{"formula": "TaWAl6", "sg": "P4/mmm, #123", "case": "wavelength: 633, thickness: 10", "xc": "r2SCAN, from the optical spectrum", "free-carrier plasma frequency ωp [eV]": 3.51}
{"formula": "Mg2In", "sg": "Pnma, #62", "xc": "DFT-PBEsol", "ΔHf [eV atom⁻¹]": -0.11}
{"formula": "GdReB2", "sg": "Pnma, #62", "xc": "DFT-r2SCAN", "volumetric mass density [g/cm³]": 11.82, "cohesive energy of the solid [eV atom⁻¹]": 6.49, "density of states at the Fermi level [per eV per atom]": 0.14}
{"formula": "SnSSe", "sg": "Cm, #8", "case": "freestanding sheet, 2 ML", "xc": "PBEsol+D3(BJ)", "remark": "doubtful", "surface electron affinity [eV]": 5.22}